At the PBEsol level, Sn₂SiGe₂ [Cm] shows an energy of formation of 0.08 eV/atom.